- tetragonal TlCuMnSe2 (space group I-4m2): r²SCAN size of the spin moment per manganese atom with spin-orbit interaction included 4.06 μ_B
- trigonal CaYPd2Ga2 (space group P-3m1): r²SCAN computed band gap Eg 0.00 eV
- orthorhombic Mg2Ag3Ga (space group Cmmm): r²SCAN σ_abs/V for a small spherical nanoparticle in water at λ = 400–700 nm 13 μm²/μm³, σ_abs/V for a small spherical nanoparticle in water at λ = 700–1350 nm 2.8 μm²/μm³
- monoclinic Zn2TeS (space group Cm), Te antisite on the Zn site, on the 2a site, fractional coordinates 0.23, 0, 0.75: HSE06 trap level Et − Ev (+1/+2) 0.12 eV, trap depth Ec − Et (+1/+2) 1.98 eV, trap level Et − Ev (0/+1) 0.70 eV, donor ionization energy (0/+1) 1.41 eV, acceptor ionization energy (-1/0) 1.38 eV, trap depth Ec − Et (-1/0) 0.72 eV
- triclinic CaSi2O5, Li substitutional on Ca, Wyck. 2i, x/a = 0.11, y/b = 0.53, z/c = 0.21: HSE06 (remark: further charges may be stable) acceptor ionization energy (-1/0) 0.83 eV, trap depth Ec − Et (-1/0) 6.10 eV
- monoclinic CuHg2Cd8MoTe8Se4 (space group Cm): r2SCAN+rVV10 crystallographic density Dx 6.20 g/cm³, energy above the lowest-energy combination of other phases 143 meV atom⁻¹, E_coh 2.55 eV atom⁻¹
- trigonal Ge3Si2O(PO4)6 (space group P-31c), temperature: 300 K: r²SCAN cubic-to-harmonic force ratio in percent at classical thermal displacements 12, percentage contribution of four-phonon processes to the scattering of heat-carrying phonons 17, percentage contribution of tunneling to thermal conductivity 30
- tetragonal In3Sn (space group P4/mmm), Ga substitutional on Sn, substituted fraction x = 1/8: GGA-PBEsol (remark: doubtful: the cells may differ in a second way, such as a distortion that only some of them made, so their differences needn't come from the stated change) cell parameter a 4.868 Å, c 4.306 Å
- monoclinic Ca5Si2N6 (space group C2/m): r²SCAN pressure coefficient of the band gap dE_g/dP 6.4 meV/GPa, computed band gap volume deformation potential -0.66 eV, computed volume deformation potential of the minimum direct band gap -0.29 eV, bulk modulus 103 GPa
- tetragonal La3Si6N11 (space group P4bm): DD-r2SCANH with spin-orbit coupling computed band gap Eg 4.91 eV
- monoclinic K4Tl3MnO8 (space group C2/m): HSE06 computed band gap Eg 1.92 eV
- trigonal Rb3ScTa2O8 (space group P-3m1): r²SCAN main component Vzz of the EFG tensor at Sc -0.36 ×10²¹ V/m², EFG asymmetry (Sc) 0.00, absolute value of the nuclear quadrupole coupling constant of scandium 1.90 MHz, highest nuclear quadrupole resonance frequency of scandium 0.406 MHz, main component Vzz of the EFG tensor at Ta -6.79 ×10²¹ V/m², EFG asymmetry (Ta) 0.00
- orthorhombic La3Ni3Si2 (space group Pnma): r²SCAN ρλ along the worst axis 34.3 ×10⁻¹⁶ Ω m²
- hexagonal NaPbAs (space group P6_3mc): r2SCAN+rVV10 computed lowest direct bandgap 0.82 eV, computed electronic band gap Eg with SOC included 0.00 eV
- tetragonal MgHfWO6 (space group P4_2nm), temperature: 300 K: r²SCAN phononic part of the thermal conductivity 6.1 W/(m·K), phonon thermal conductivity of the isotopically pure crystal 6.1 W/(m·K), phonon thermal conductivity for a grain size of 100 nm 4.0 W/(m·K), phonon thermal diffusivity Dph 2.3 mm²/s, heat capacity at constant volume (Cv) 2.69 MJ/(m³ K), heat-capacity-weighted mean anharmonic linewidth relative to frequency (%) 2.6
- RbTl2NbBr8 (space group P2/m): r2SCAN+rVV10 4p orbital population per Br atom (occupied states) 5.3, mean energy of the filled bromine 4p states measured from the valence band edge -2.39 eV